DFT results

compound, space group, system, theory, remark, thermopower S with 1e+18 carriers/cm³ at 900 K [μV K⁻¹], thermopower S with 1e+19 carriers/cm³ at 900 K [μV K⁻¹], thermopower S with 1e+20 carriers/cm³ at 900 K [μV K⁻¹], thermopower S with 1e+21 carriers/cm³ at 900 K [μV K⁻¹]
CaAuSb, P63/mmc, holes, r²SCAN+SOC, "The undoped crystal's own electrons and holes change the coefficient by 10 μV/K or more up to 10²⁰ per cm³ at 300 K, up to 10²⁰ at 600 K and up to 10²⁰ at 900 K, and the second set's often at heavier doping and lower temperature too. Those values, of which some even have their sign reversed, hang on the overlap, and on giving electrons and holes the same relaxation time. r2SCAN can close a real gap", -13, -10, 10, 41